Calculated properties

compound & theory & remark & maximum directional electron effective mass [m_e] & largest principal effective mass of holes [m_e] \\
\hline
alpha-Y2TiO5 & r²SCAN & or more & 50 & 50 \\